Simulation summary

Within WC, tetragonal LuScV2O8 (I-4) is found to have a volume of the unit cell of 258.0 Å³ and a number of formula units Z of 2. Within r²SCAN+rVV10, MgB2O4 (Pbcn) is found to have a volume of the unit cell of 266.8 Å³, a number of formula units Z of 4 and a volume per atom of 9.530 Å³. Within r2SCAN meta-GGA, orthorhombic Ti3TaSi4 (Pmmm) is found to have a volume of the unit cell of 118.4 Å³, a number of atoms in the cell of 8 and a volume per atom of 14.80 Å³. Within PBE+D3(BJ), ilmenite-type calcium stannate is found to have a volume of the unit cell (hexagonal axes, 30 atoms) of 410.6 Å³ and a volume per atom of 13.69 Å³. orthorhombic CsTbMgTe3 (Cmcm) was studied in HSE06 hybrid DFT, where its volume of the unit cell (Z = 4) equals 928.3 Å³. alpha-germanium telluride was studied in PW91, where its volume of the unit cell (hexagonal axes, 6 atoms) equals 167.6 Å³. Within r²SCAN+rVV10, rhombohedral K2PmInCl6 (R3) is found to have a volume of the unit cell (hexagonal axes, 30 atoms) of 988.8 Å³. trigonal TlNb(CN)3 (P-3m1) was studied in r2SCAN meta-GGA, where its volume of the unit cell (Z = 2) equals 293.3 Å³. Within r²SCAN+rVV10, dehydroxylated pyrophyllite (Al2Si4O11) (P-1) is found to have a volume of the unit cell of 216.4 Å³ and a number of atoms in the cell of 17. Within GGA-PBE, Zr3Sn3N8 (R-3m) is found to have a volume of the unit cell (hexagonal axes) of 573.1 Å³, a number of atoms in the cell of 42 and a volume per atom of 13.65 Å³. Within N12, tetragonal Cs2ZnSiTe4 (I-42m) is found to have a volume of the unit cell of 589.4 Å³ and a number of formula units Z of 2. Within PBE+D3(BJ), Ga2YB3N6 (P3m1) is found to have a volume of the unit cell (Z = 1) of 129.9 Å³. hexagonal ordered FeS0.5Se0.5 (P-6m2) was studied in PET-OMAD-S (machine-learned potential), where its volume of the unit cell (4 atoms) equals 50.83 Å³. Within r2SCAN meta-GGA, Fe3Sb (Fm-3m) is found to have a volume of the unit cell of 216.5 Å³ and a number of formula units Z of 4. rock-salt HgS (Fm-3m) was studied in r²SCAN+rVV10, where its volume of the unit cell equals 165.1 Å³, its number of formula units Z equals 4 and its volume per atom equals 20.64 Å³. CoAl5 (P2/m) was studied in PET-OMat-S (machine-learned potential), where its volume of the unit cell equals 88.10 Å³ and its number of atoms in the cell equals 6. Within PET-MAD-S 1.6 (machine-learned potential), CuSnBiTe3 (P21/m) is found to have a volume of the unit cell of 380.4 Å³, a number of formula units Z of 2 and a volume per atom of 31.70 Å³. monoclinic Cs2HgGe2 (C2/m) was studied in r²SCAN+rVV10, where its volume of the unit cell (Z = 2) equals 413.1 Å³ and its volume per atom equals 41.31 Å³. Ruddlesden-Popper Ba2PbO4 (I4/mmm) was studied in DFT-LDA, where its volume of the unit cell equals 243.4 Å³, its number of formula units Z equals 2 and its volume per atom equals 17.39 Å³. monoclinic As2TeSeBr2 (Pm) was studied in HSE06+D3, where its volume of the unit cell equals 171.3 Å³ and its number of atoms in the cell equals 6. monoclinic MgCd3Zn2Te4S2 (Cm) was studied in r2SCAN meta-GGA, where its volume of the unit cell (24 atoms) equals 698.2 Å³. Within r2SCAN meta-GGA, monoclinic Rb2Li2SrF7 (C2/m) is found to have a volume of the unit cell of 337.9 Å³ and a number of formula units Z of 2. IrV2O6 (P42/mnm) was studied in r2SCAN meta-GGA, where its volume of the unit cell (18 atoms) equals 180.5 Å³. gamma′-Cu3Al was studied in MACE-MPA-0 (machine-learned potential), where its volume of the unit cell equals 99.58 Å³ and its number of formula units Z equals 2.